MgMn3O(PO4)3 (space group P21/m, #11); r2SCAN+U; unit cell volume (40 atoms) 444.0 Å³; volume per atom 11.10 Å³
HoAgO2 (space group R-3m, #166); r2SCAN; unit cell volume (hexagonal axes) 194.4 Å³; number of formula units Z 3; volume per atom 16.20 Å³
ZrCu5B2 (space group Immm); r2SCAN; unit cell volume 180.5 Å³; number of atoms in the cell 16
Mg2Cd2S3Se (space group P4/mmm, #123); MACE-MPA-0 (machine-learned potential); cell volume 162.1 Å³; number of formula units Z 1; volume per atom 20.26 Å³
Ag4CuAl5 (space group P-6m2, #187); EAM (force field) (remark: doubtful: it relaxed to a cell whose proportions differ from the given one's by over 8%); cell volume 163.5 Å³; number of atoms in the cell 10; volume per atom 16.35 Å³
Zn4SnPbGe2As8 (space group C2); r2SCAN; cell volume 775.6 Å³; number of atoms in the cell 32
CaUAs2 (space group R-3m, #166); r2SCAN+rVV10; unit-cell volume (hexagonal axes) 310.4 Å³; number of formula units Z 3
AgCdInSe3 (space group Cc, #9); PBEsol; unit cell volume (Z = 4) 663.9 Å³; volume per atom 27.66 Å³
CsCu2I3 (space group Cmcm, #63); vdW-DF2; unit-cell volume 951.1 Å³; number of atoms in the cell 24
cubic perovskite BaNbO3 (space group Pm-3m, #221); PBEsol; cell volume 67.47 Å³; number of formula units Z 1
Ag3AuCu2Sn2 (space group Amm2, #38); PBEsol; unit cell volume 270.6 Å³; number of atoms in the cell 16
Cd3Al2SiO8 (space group Cm, #8); SevenNet-0 (machine-learned potential); unit-cell volume 325.3 Å³; number of atoms in the cell 28
SrPtGa (space group P-6m2); WC; unit cell volume (Z = 1) 70.70 Å³
TiNb3Ru8Al4 (space group R-3m, #166); MS2; cell volume V (hexagonal axes) 688.9 Å³; number of atoms in the cell 48
PbGeF6 (space group R-3m, #166); r2SCANh; unit-cell volume (hexagonal axes, Z = 3) 305.0 Å³; volume per atom 12.71 Å³
Sc3GaN (space group Pm-3m); PBEsol; cell volume V 81.50 Å³; number of formula units Z 1